Calculated properties

* Ca2Ru2B2C (C2/m, No. 12): r2SCAN unscreened free-carrier plasma energy ħω_p 3.19 eV, minimum principal-axis bare plasma energy ħω_p,min 1.65 eV, ħω of the lowest plasmon 12.78 eV, solar-weighted absorptance of an optically thick sample 56 %, visible light transmittance of a 10 nm film 35 %, hyperbolic bandwidth 0.00 eV
* TmNiIn (P-62m): r2SCAN unscreened free-carrier plasma energy ħω_p 3.95 eV, minimum principal-axis bare plasma energy ħω_p,min 3.16 eV, ħω of the lowest plasmon 14.08 eV, solar-weighted absorptance of an optically thick sample 43 %, visible light transmittance of a 10 nm film 24 %, hyperbolic bandwidth 0.00 eV